When SnGe4Se5 (Immm) (-1% uniaxial strain along [001]) is calculated with r2SCAN, the largest Se–ligand distance in the first coordination shell is 2.949 angstrom.